Simulation summary

PBEsol run on tetragonal Li₂ZnSnS₄ [I-4] finished: unit cell volume = 337.9 Å³, number of formula units Z = 2
r2SCAN run on monoclinic Sc₅YN₆ [P2/m] finished: volume of the unit cell (Z = 1) = 144.1 Å³
PBEsol run on hexagonal scandium monosulfide [P6₃/mmc] finished: volume of the conventional unit cell = 137.0 Å³, number of atoms in the cell = 8
HSE06 run on TiTaMoCo [F-43m] finished: unit cell volume = 235.6 Å³, number of formula units Z = 4
rev-vdW-DF2 run on WMoS4 [P-6m2] finished: cell volume = 107.5 Å³, number of formula units Z = 1
PET-OMat-S (machine-learned potential) run on cubic CuIr₃ [Pm-3m] finished: cell volume V (Z = 1) = 56.44 Å³, volume per atom = 14.11 Å³
HSE06+D3 run on triclinic AlIn₃Se₄ [P1] finished: volume of the conventional unit cell = 230.4 Å³, number of formula units Z = 1
SevenNet-l3i5 (machine-learned potential) run on rhombohedral Ta₄Mo [R-3m] finished: unit cell volume (hexagonal axes, 15 atoms) = 266.3 Å³, volume per atom = 17.75 Å³